DFT results

ZnNi$_9$Ta$_2$ (I4/mmm, tetragonal)
functional: DFT-PBEsol
volume of the conventional unit cell: 277.2 Å³
number of formula units Z: 2

Hf$_6$K$_2$P$_3$Te$_6$ (P-31m, trigonal)
functional: r2SCAN+rVV10
unit cell volume: 450.8 Å³
number of atoms in the cell: 17
volume per atom: 26.52 Å³

GdVO4 (I41/amd)
functional: PET-OMat-S (machine-learned potential)
cell volume (Z = 4): 341.7 Å³

Hg3NbOF5 (Cm)
functional: vdW-DF3-opt2
unit cell volume: 383.0 Å³
number of formula units Z: 2